Simulation summary

## Cd$_{3}$Sn$_{2}$ZnO$_{6}$ (C2)
DFT (PBEsol) results
average nearest-neighbor distance at the 4-coordinate Sn site: 2.215 Å